DFT results

Formula, Space group, System, Theory, Surface energy [J/m²]
GaNiLu, No. 62, "(210) facet, no spin", r2SCAN, 1.50
SrMg6La5, Immm, "(100) surface, 8.3 Å film", r2SCAN, 0.77